{"formula": "LaMnRu", "sg": "Imma", "case": "99Ru Mössbauer parameters", "xc": "DFT (r2SCAN)", "ruthenium isomer shift referenced to metallic ruthenium [mm/s]": -0.09, "Ru Mössbauer quadrupole coupling constant e²qQ [mm/s]": 1.18, "zz component of the Ru electric-field-gradient tensor in its principal axis system [×10²¹ V/m²]": 15.2, "asymmetry parameter of the electric field gradient at Ru": 0.27}
{"formula": "CdRuTeO6", "sg": "P-31c", "case": "99Ru Mössbauer spectrum", "xc": "DFT (r2SCAN)", "ruthenium isomer shift referenced to metallic ruthenium [mm/s]": -0.22, "Ru Mössbauer quadrupole coupling constant e²qQ [mm/s]": 1.11, "zz component of the Ru electric-field-gradient tensor in its principal axis system [×10²¹ V/m²]": 14.3, "asymmetry parameter of the electric field gradient at Ru": 0.03}
{"formula": "MgNi2RuC", "sg": "P4/mmm", "case": "99Ru Mössbauer spectrum", "xc": "DFT (r2SCAN)", "ruthenium isomer shift referenced to metallic ruthenium [mm/s]": -0.38, "Ru Mössbauer quadrupole coupling constant e²qQ [mm/s]": -0.51, "zz component of the Ru electric-field-gradient tensor in its principal axis system [×10²¹ V/m²]": -6.60, "asymmetry parameter of the electric field gradient at Ru": 0.00}